* Sc3Zr5 in Pmm2: r2SCAN unit cell volume (Z = 1) 191.0 Å³, volume per atom 23.88 Å³
* KYHP3O10 in P-1: r2SCAN unit cell volume (Z = 2) 411.2 Å³, volume per atom 12.85 Å³
* W2OsN in P4/nmm, tetragonal: r2SCAN volume of the unit cell 101.4 Å³, number of atoms in the cell 8
* Sc3As2Te in C2/m, monoclinic: HSE06 unit-cell volume (12 atoms) 263.0 Å³
* GeRuSiO6 in P2_1, monoclinic: r2SCAN unit cell volume 792.0 Å³, number of atoms in the cell 72
* SrAu5Ga in I-4m2, tetragonal: r2SCAN volume of the unit cell (14 atoms) 277.6 Å³
* LiFe6Ge4 in R-3m, rhombohedral: MACE-MPA-0 (machine-learned potential) unit cell volume (hexagonal axes) 428.5 Å³, number of atoms in the cell 33, volume per atom 12.98 Å³
* SbI3Cl8 in P-1: PBE+D3(BJ) conventional cell volume 379.8 Å³, number of formula units Z 1